Calculated properties

We ran r²SCAN on InS8Zr4 [R-3m, rhombohedral] and found that its formation energy per atom is -1.65 eV per atom.
When ScSe4Y2 [Imma, orthorhombic] is calculated with r2SCAN+rVV10, the formation energy per atom is -2.09 eV per atom.
We ran r²SCAN on BaYZn2 [P4/mmm] and found that its formation energy per atom is -0.25 eV per atom.
We ran optB88-vdW on PdSe3Sn [C2/m, monoclinic] and found that its formation energy per atom is -0.27 eV per atom.
When CaLaCr2O6 [Pmn21] is calculated with r2SCAN+U, the formation energy per atom is -2.92 eV per atom.
When Cl6Na2RbRh [R3, rhombohedral] is calculated with r2SCAN+D3(BJ), the formation energy per atom is -1.64 eV per atom.
We ran PBEsol on AgMgP [P4/nmm, tetragonal] and found that its formation energy per atom is -0.31 eV per atom.
When ordered LiZnAs0.25P0.75 [Cm, monoclinic] is calculated with r2SCAN+D3(BJ)-ATM, the formation energy per atom is -0.62 eV per atom.
When Fe5Ga2Si [P4/mmm] is calculated with r²SCAN, the formation energy per atom is -0.03 eV per atom.
When AgLa3Mn4O12 [P2, monoclinic] is calculated with r2SCAN+U, the formation energy per atom is -2.58 eV per atom.
We ran PBEsol on Mg2Sn2Sr [P4/nmm, tetragonal] and found that its formation energy per atom is -0.46 eV per atom.
When AsCuLuO [P4/nmm, tetragonal] is calculated with r²SCAN, the formation energy per atom is -1.84 eV per atom.
When BaZn2Sb2 [P-3m1] is calculated with PBEsol, the formation energy per atom is -0.49 eV per atom.
When ordered Hf0.25Zr0.75 [Pmm2, orthorhombic] is calculated with PBEsol, the formation energy per atom is 0.00 eV per atom.
We ran r²SCAN on CrFe3S4 [P-43m, cubic] (remark: doubtful) and found that its formation energy per atom is -0.58 eV per atom.
When BeK2O2 [P21/c, monoclinic] is calculated with r²SCAN, the formation energy per atom is -2.01 eV per atom.